First-principles data

| compound | symmetry | theory | remark | result |
|---|---|---|---|---|
| lithium indium oxide Li5InO4 | P2/m | DFT-PBEsol | - | cell volume V (Z = 1) 91.61 Å³ |
| strontium lanthanum cobalt oxide Sr2LaCoO5 | Pna2_1 | r2SCAN+U | - | cell volume V (36 atoms) 540.0 Å³; volume per atom 15.00 Å³ |
| Rh2Al2Bi | C2/m | r2SCAN+rVV10 | - | cell volume V (80 atoms) 1394 Å³; volume per atom 17.43 Å³ |
| PbSi4C3Ge2 | P3m1 | DFT-PBE | - | cell volume V (Z = 1) 154.5 Å³ |
| gold chromium selenide AuCrSe2 | P-3m1 | PET-OMat-S (machine-learned potential) | - | cell volume V (4 atoms) 80.13 Å³ |
| rubidium protactinium oxide Rb3PaO4 | Cmmm | DFT-r2SCAN | - | cell volume V 325.9 Å³; number of atoms in the cell 16 |
| intermetallic CaNiAl4 | Pmma | DFT-r2SCAN | - | cell volume V (12 atoms) 209.0 Å³ |
| lithium praseodymium oxide LiPrO2 | I4/mcm | DFT-r2SCAN | - | cell volume V (Z = 4) 190.2 Å³; volume per atom 11.89 Å³ |
| manganese chloride MnCl2 | P-3m1 | rev-vdW-DF2 | not the ground state | cell volume V 66.99 Å³; number of atoms in the cell 3 |
| gold aluminum telluride AuAlTe2 | P3m1 | DFT-PBEsol | - | cell volume V (4 atoms) 120.9 Å³ |
| MnRuOs3 | P2/m | DFT-r2SCAN | - | cell volume V (20 atoms) 276.4 Å³ |
| intermetallic BaAg2InSn | Imm2 | DFT-PBEsol | - | cell volume V (Z = 2) 260.2 Å³ |
| strontium tin sulfide Sr4SnS5 | I4/m | DFT (LDA) | - | cell volume V 508.8 Å³; number of atoms in the cell 20 |
| CaSrSi2P4 | I-4 | DFT-r2SCAN | - | cell volume V (16 atoms) 357.4 Å³ |
| LaIrH6 | R-3m | BLYP | - | cell volume V (hexagonal axes) 240.1 Å³; number of atoms in the cell 24; volume per atom 10.00 Å³ |
| SiGe | R-3m | SevenNet-0 (machine-learned potential) | - | cell volume V (hexagonal axes, 12 atoms) 261.7 Å³ |
| lanthanum zinc germanide La2Zn3Ge | Pmm2 | AM05 | - | cell volume V (Z = 1) 135.5 Å³ |
| SbO2 | Fm-3m | LAK | - | cell volume V 146.6 Å³; number of atoms in the cell 12; volume per atom 12.21 Å³ |
| Al4Se3S | P3m1 | PET-OMAD-S+D3(BJ) (machine-learned potential) | - | cell volume V 181.0 Å³; number of atoms in the cell 8 |
| HgAs2 | Pna21 | DFT-HSE06 | - | cell volume V 329.6 Å³; number of formula units Z 4 |
| cesium titanium fluoride Cs2TiF6 | P-3m1 | optB88-vdW | - | cell volume V (Z = 1) 164.6 Å³ |
| intermetallic Mn4FePtNi4 | P4mm | HISS | - | cell volume V 133.7 Å³; number of atoms in the cell 10 |
| yttrium platinum germanide YPt2Ge2 | P4/nmm | DFT-r2SCAN | - | cell volume V (Z = 2) 184.3 Å³ |
| thallium mercury chloride TlHgCl3 | Pnma | RPBE | it relaxed far from the starting structure | cell volume V (Z = 4) 872.4 Å³ |
| Nb4Ga19BePO40 | P1 | DFT-r2SCAN | - | cell volume V 720.9 Å³; number of atoms in the cell 65 |
| lithium aluminum selenide LiAlSe2 | I4/mcm | DFT-r2SCAN | - | cell volume V (Z = 4) 342.3 Å³; volume per atom 21.39 Å³ |
| barium copper chromium telluride BaCuCrTe3 | P2_1/m | r2SCAN+rVV10 | - | cell volume V 337.8 Å³; number of atoms in the cell 12; volume per atom 28.15 Å³ |
| intermetallic V11Ga | Immm | DFT-r2SCAN | - | cell volume V (Z = 2) 325.9 Å³ |
| strontium titanium hafnium oxide SrTi2HfO6 | R32 | SevenNet-l3i5 (machine-learned potential) | - | cell volume V (hexagonal axes, Z = 3) 354.5 Å³ |
| BeAl2SnN4 | Pmn21 | DFT-r2SCAN | - | cell volume V 171.2 Å³; number of formula units Z 2; volume per atom 10.70 Å³ |
| Fe2RuIn3 | P4/mmm | SevenNet-l3i5 (machine-learned potential) | - | cell volume V (6 atoms) 99.40 Å³ |
| TaNb2PO10 | P-4 | DFT-PBEsol | - | cell volume V 176.4 Å³; number of atoms in the cell 14 |